formula	symmetry	theory	result
ScIn₃C₂S₂	R3̄m	PET-OMat-S (machine-learned potential)	cell volume (hexagonal axes, Z = 6) 805.8 Å³
RuIr₇	Fm3̄m	DFT-LDA	cell volume 437.2 Å³; number of formula units Z 4
BaSr2Zn3O6	C2	DFT (PBEsol)	cell volume 371.1 Å³; number of formula units Z 2; volume per atom 15.46 Å³
Cs₂UI₂Cl₄	I4/mmm	r2SCAN+U	cell volume 720.4 Å³; number of formula units Z 2
YPd₂Zn₃	P6/mmm	DFT (PBEsol)	cell volume (Z = 1) 99.42 Å³
AuCu₂Ag	P4/mmm	DFT (r2SCAN)	cell volume 57.90 Å³; number of formula units Z 1; volume per atom 14.47 Å³
K₃LaCe₂S₆	C2/m	r2SCAN+rVV10	cell volume (24 atoms) 676.6 Å³; volume per atom 28.19 Å³
PbPtS	P2₁3	DFT (PBE)	cell volume 252.2 Å³; number of atoms in the cell 12
LaPtSn₃	I4mm	PET-OMAD-S (machine-learned potential)	cell volume 251.2 Å³; number of formula units Z 2
RaSi4O9	P321	DFT (r2SCAN)	cell volume (Z = 3) 504.4 Å³
MgCdZnTe₃	Cm	DFT (r2SCAN)	cell volume (12 atoms) 389.3 Å³
Cu2ZnSnS2Se2	C2	DFT (PBEsol)	cell volume (Z = 2) 336.1 Å³